Calculations on PdNi₅Ti₂ [I4/mmm, no. 139] with PBEsol yield a unit-cell volume of 189.5 Å³ and a number of formula units Z of 2.

Calculations on AlZn₃Pd₄ [P4/mmm, no. 123] with r2SCAN yield a unit-cell volume of 112.0 Å³ and a number of atoms in the cell of 8.

Calculations on Nb₄C₃N [R3̄m, no. 166] with r2SCAN yield a unit-cell volume (hexagonal axes, Z = 3) of 267.8 Å³ and a volume per atom of 11.16 Å³.

With rev-vdW-DF2, we obtain for 4H-gallium(II) selenide a unit-cell volume (Z = 8) of 399.3 Å³.

Calculations on ordered Si₀.₂₅Ge₀.₇₅O₂ [P1, no. 1] with PBEsol yield a unit-cell volume (12 atoms) of 191.1 Å³.

With r2SCAN+rVV10, we obtain for GeI3 [R-3] a unit-cell volume (hexagonal axes) of 1014 Å³, a number of atoms in the cell of 24 and a volume per atom of 42.26 Å³.

Calculations on AlN [P42/mnm] with r2SCAN+rVV10 yield a unit-cell volume (Z = 4) of 86.18 Å³ and a volume per atom of 10.77 Å³.

With r2SCAN, we obtain for trivanadium heptoxide (V₃O₇) [I4/mmm, no. 139] a unit-cell volume (60 atoms) of 694.8 Å³.